{"compound": "Ge2SiS6", "space_group": "P42/m", "method": "r2SCAN+rVV10", "theoretical density [g/cm^3]": 2.91, "signed distance to the hull of all other phases (positive above) [meV/atom]": 26, "crystal binding energy relative to isolated atoms [eV per atom]": 3.98}
{"compound": "InGa2As3", "space_group": "Cc", "system": "O on As's site, site 4a at 0.36 0.41 0.11, in the growth that favours it most", "method": "r2SCAN+rVV10 with HSE06 band edges", "formation energy (charge +1, Fermi level at VBM) [eV]": 1.35, "formation energy (charge 0, Fermi level at VBM) [eV]": 2.11, "formation energy (charge -1, Fermi level at VBM) [eV]": 2.67}
{"compound": "CrPd gate on ZrO2", "method": "r²SCAN", "remark": "a learned potential made the glass", "metal work function after separation from the dielectric [eV]": 4.298, "unrelaxed interfacial separation energy per unit area [J m⁻²]": 1.996}
{"compound": "B6 Ge2 O16 Sr3", "space_group": "P-1, no. 2", "system": "hole transport", "method": "r2SCAN + SOC", "remark": "The holes are so heavy that they may hop rather than move in bands, which the calculation assumes", "thermopower at 600 K for a doping level of 1e+18 cm⁻³ [uV/K]": 802, "thermopower at 600 K for a doping level of 1e+19 cm⁻³ [uV/K]": 604, "thermopower at 600 K for a doping level of 1e+20 cm⁻³ [uV/K]": 406, "thermopower at 600 K for a doping level of 1e+21 cm⁻³ [uV/K]": 207}
{"compound": "cubic barium tin oxide", "space_group": "Pm-3m, no. 221", "system": "at 300 K", "method": "r²SCAN", "cubic anharmonic force as a percentage of the harmonic force at classical thermal displacements": 14, "four-phonon percentage of the total scattering rate of heat-carrying phonons": 13, "100 × κ_C/(κ_P + κ_C)": 4}
{"compound": "arsenopyrite-type RuSbTe", "space_group": "P21/c", "system": "O on Te's site, in the growth that favours it most", "method": "r2SCAN with HSE06 band edges", "remark": "further charges may be stable", "defect formation energy with E_F halfway between the VBM and CBM [eV]": 2.77}
{"compound": "Au2 Ba2 P1 Sn1", "space_group": "P-6m2, no. 187", "method": "r²SCAN", "Au–P nearest-neighbor distance [Å]": 2.65, "Au–Sn nearest-neighbor distance [Å]": 2.65, "Ba–Au nearest-neighbor distance [Å]": 3.45}
{"compound": "SrTa2O6 (strontium metatantalate)", "space_group": "C2/m, no. 12", "system": "hole transport", "method": "r2SCAN + SOC", "maximum power factor per unit relaxation time (PF/τ) at 300 K [×10¹⁰ W/(m K² s)]": 22, "maximum power factor per unit relaxation time (PF/τ) at 600 K [×10¹⁰ W/(m K² s)]": 35, "maximum power factor per unit relaxation time (PF/τ) at 900 K [×10¹⁰ W/(m K² s)]": 38}
{"compound": "CoB (cobalt monoboride)", "space_group": "Pnma, no. 62", "method": "r²SCAN", "plasma energy [eV]": 0.71, "Fermi-surface rms average of v_F [×10⁵ m/s]": 1.32, "ρ_0 × λ [×10⁻¹⁶ Ω m²]": 143, "lowest Drude plasma frequency [eV]": 0.68, "largest principal value of ω_p [eV]": 0.73, "ρλ product along the best axis [×10⁻¹⁶ Ω m²]": 142}
{"compound": "Mn3 O16 Ru1 Sr8", "space_group": "I4/mmm, no. 139", "method": "HSE", "maximum absolute site-projected moment within Mn spheres [Bohr magnetons]": 3.13, "maximum absolute site-projected moment within Ru spheres [Bohr magnetons]": 1.61, "maximum absolute site-projected moment within O spheres [Bohr magnetons]": 0.14}
{"compound": "crystalline Y on amorphous HfO2 with 4.5 O/nm² between them", "method": "r²SCAN", "remark": "a learned potential made the glass", "metal work function after separation from the dielectric [eV]": 3.227, "unrelaxed interfacial separation energy per unit area [J m⁻²]": 4.338}
{"compound": "Co3Ni2Ir2", "space_group": "C2/m", "method": "r²SCAN", "E_f [eV per atom]": 0.0}